DFT results

At the HSE level, the complex formed by Al-site Sc and a N monovacancy (Sc<sub>Al</sub>–V<sub>N</sub>) in AlN (aluminum nitride) shows a binding energy (positive if they attract) (Fermi level at the valence band's top) of 0.25 eV, a binding energy (positive if they attract) (Fermi level at mid-gap) of 0.42 eV, a binding energy (positive if they attract) (Fermi level at the conduction band's bottom) of 1.83 eV and a binding energy (positive if they attract) (between neutral defects) of 1.03 eV.

At the PBE0 level, the complex formed by Hf-site Ca and Hf-site Nb (Ca<sub>Hf</sub>–Nb<sub>Hf</sub>) in m-hafnia shows a binding energy (positive if they attract) (Ca_Hf(-2) + Nb_Hf(+1) → Ca_Hf–Nb_Hf(-1)) of 0.67 eV, a binding energy (positive if they attract) (Ca_Hf(-2) + Nb_Hf(0) → Ca_Hf–Nb_Hf(-2)) of 0.14 eV and a binding energy (positive if they attract) (Ca_Hf(-2) + Nb_Hf(-1) → Ca_Hf–Nb_Hf(-3)) of -0.39 eV.

At the r²SCAN level, the complex formed by O-site N and a Zn monovacancy (N<sub>O</sub>–V<sub>Zn</sub>) in InGaZnO<sub>4</sub> (IGZO) [P2/m] (an ordered alloy) (remark: N_O–v_Zn can rearrange into a lower defect) shows a binding energy (positive if they attract) (N_O(0) + v_Zn(-2) → N_O–v_Zn(-2)) of 0.10 eV.

At the HSE level, the complex formed by an O monovacancy and interstitial H (V<sub>O</sub>–H<sub>i</sub>) in theta-aluminum oxide shows a binding energy (positive if they attract) (v_O(+2) + H_i(+1) → v_O–H_i(+3)) of -0.61 eV and a binding energy (positive if they attract) (v_O(0) + H_i(-1) → v_O–H_i(-1)) of 0.03 eV.